Q: What does r2SCAN meta-GGA give for BaMg$_2$Si$_2$O$_7$ [C2/c] (300 K)?
A: The lattice contribution to the thermal conductivity is 1.7 W/(m·K), the isotopically pure κ$_{ph}$ is 1.7 W/(m·K), the κ$_L$ at 100 nm grain size is 1.5 W/(m·K), the thermal diffusivity of the lattice is 0.81 mm²/s and the isochoric volumetric heat capacity is 2.15 MJ/(m³ K).

Task: estimate the r2SCAN meta-GGA result for GaAl$_2$As$_3$ [Cc] (600 K).
Answer: a-axis lattice thermal conductivity 18 W/(m·K), LTC along the b-axis 17 W/(m·K) and phonon thermal conductivity parallel to c 18 W/(m·K)